Calculated properties

MgPd2Zn3 in P6/mmm by PET-OMAD-S (machine-learned potential) → volume of the conventional unit cell (6 atoms) 94.34 Å³